Simulation summary

HfO2(11-1) [P2_1/c] with a Tl(10-11) [P6_3/mmc] overlayer by r²SCAN+rVV10 (remark: this method failed a lab check: work of separation) -> interfacial work of separation 0.53 J m⁻²
Bi2Al4O9(100) [Pbam] with a ZnSe(110) [F-43m] overlayer, coincidence cell 2 by r²SCAN+rVV10 -> interfacial work of separation 0.650 J m⁻², shortest distance across the interface 1.85 Å, interface dipole Δ 1.95 eV
P-3m1 Nd2O2Se(01-11) on Pmc21 AlInN2(100) [wurtzite (11-20)] by r²SCAN+rVV10 -> interfacial work of separation 1.64 J m⁻², shortest distance across the interface 1.81 Å, interface dipole Δ -1.16 eV
AgAlTe2(101) [I-42d] with a LiI(111) [Fm-3m] overlayer by r²SCAN+rVV10 -> interfacial work of separation 0.302 J m⁻², shortest distance across the interface 2.59 Å, interface dipole Δ 0.0538 eV
Ir(111)/La2SiO5(−101) interface by r²SCAN+rVV10 (remark: this method failed a lab check: a work of adhesion's change between two substrates) -> interfacial work of separation 1.27 J m⁻², W_ad (capped at 2γ_metal) 1.27 J m⁻², contact angle θ 124 °
CoGa3(111) [P4_2/mnm] with a Ti2AlC(0001) [P6_3/mmc] overlayer by r²SCAN+rVV10 -> interfacial work of separation 3.87 J m⁻², shortest distance across the interface 2.58 Å, contact potential difference Φ(film) − Φ(substrate) 0.30 eV
YPd3(111) [Pm-3m] with an Au(111) [Fm-3m] overlayer by r²SCAN+rVV10 -> interfacial work of separation 3.08 J m⁻², shortest distance across the interface 2.84 Å, contact potential difference Φ(film) − Φ(substrate) 1.04 eV
Pm-3m BaSnO3(100) on F-43m CdS(100), fit 2 by r²SCAN+rVV10 -> interfacial work of separation 1.33 J m⁻², shortest distance across the interface 2.32 Å, interface dipole Δ -0.282 eV